DFT results

PBEsol+DMFT predicts that V2InN (#194) has a highest long-lived on-site d-electron moment in the paramagnetic (PM) phase of 0.300 Bohr magnetons, a max. d-shell μ_inst of 1.857 Bohr magnetons and an effective mass enhancement of 1.364.
r²SCAN gives ordered Pd2Ge0.5Si0.5 (#99) (on the lattice of Ni4GeSi) a ρλ along the c-axis of 35.45 10⁻¹⁶ Ω m².
r²SCAN predicts that Cs2RbNpO5 (#71) has a mh* along c of 1.6 m_e, a hole eff. mass (a direction) of 3.2 m_e and a b-axis hole effective mass of 8.2 m_e.
r²SCAN predicts that Ba2Zn2PSbF2 (#99) has a ρ of 5.553 g/cm3, a ⟨dNN⟩ of 2.610 angstrom, an a-axis length of 4.284 angstrom, a cell parameter along the c axis of 9.712 angstrom and an average distance from the P site to its 4 nearest neighbors of 2.547 angstrom.